At the r2SCAN+U level, monoclinic PuNiSrO₆ (C2/c) (at 300 K) shows an a-axis phonon thermal conductivity κph of 5.2 W/m·K, a b-axis lattice thermal conductivity of 5.0 W/m·K and a lattice thermal conductivity along [001] of 3.4 W/m·K.
Experimentally, WSi2 (I4/mmm) has a thermal conductivity of 46 W/(m K) (298 K). Experimentally, WSi2 (tetragonal, I4/mmm) has a thermal conductivity of 45 W/(m K). At the r²SCAN level, hexagonal WSi2 (P6222) (at 300 K) shows an a-axis phonon thermal conductivity κph of 13 W/m·K, a b-axis lattice thermal conductivity of 13 W/m·K and a lattice thermal conductivity along [001] of 18 W/m·K.
At the r²SCAN level, monoclinic MoZnO₄ (P2₁/c) (at 300 K) shows an a-axis phonon thermal conductivity κph of 1.8 W/m·K, a b-axis lattice thermal conductivity of 1.4 W/m·K and a lattice thermal conductivity along [001] of 2.1 W/m·K.
At the r²SCAN level, trigonal CdSb₂O₆ (P3̄1m) (at 300 K) shows a phonon thermal conductivity of 9.6 W/m·K, a κL (isotopically pure) of 9.7 W/m·K, a lattice thermal conductivity at a grain size of 100 nm of 6.3 W/m·K, a lattice thermal diffusivity (D_lat) of 4.0 mm²/s, a volumetric heat capacity at constant volume of 2.38 MJ/(m³ K) and an anharmonic linewidth/frequency (heat-capacity-weighted, %) of 1.1.
At the r2SCAN+U level, monoclinic FeSnP₂O₈ (P2₁/m) (at 600 K) shows a phonon thermal conductivity of 2.9 W/m·K, a κL (isotopically pure) of 2.9 W/m·K, a lattice thermal conductivity at a grain size of 100 nm of 2.3 W/m·K, a lattice thermal diffusivity (D_lat) of 0.98 mm²/s, a volumetric heat capacity at constant volume of 2.97 MJ/(m³ K) and an anharmonic linewidth/frequency (heat-capacity-weighted, %) of 3.8.
At the r²SCAN level, triclinic RuP₃O₉ (P1̄) (at 600 K) shows an a-axis phonon thermal conductivity κph of 3.0 W/m·K, a b-axis lattice thermal conductivity of 2.7 W/m·K and a lattice thermal conductivity along [001] of 2.9 W/m·K.
According to r2SCAN+U, monoclinic CrAlInF₆ (C2) (at 300 K) has a phonon thermal conductivity of 0.84 W/m·K, a κL (isotopically pure) of 0.84 W/m·K, a lattice thermal conductivity at a grain size of 100 nm of 0.80 W/m·K, a lattice thermal diffusivity (D_lat) of 0.39 mm²/s, a volumetric heat capacity at constant volume of 2.15 MJ/(m³ K) and an anharmonic linewidth/frequency (heat-capacity-weighted, %) of 7.0.
At the r2SCAN+rVV10 level, orthorhombic Cd₂HgTe₃ (Cmc2₁) (at 300 K) shows an a-axis phonon thermal conductivity κph of 0.77 W/m·K, a b-axis lattice thermal conductivity of 0.76 W/m·K and a lattice thermal conductivity along [001] of 0.93 W/m·K.